First-principles data

Crystal	Symmetry	Method	Result
defect chalcopyrite In<sub>2</sub>ZnSe<sub>4</sub>	-	r2SCAN+rVV10	volume of the conventional unit cell 375.8 Å³; number of atoms in the cell 14; volume per atom 26.84 Å³
Cd3ZnS4	Cmmm	PBEsol	volume of the conventional unit cell 304.2 Å³; number of formula units Z 2; volume per atom 19.01 Å³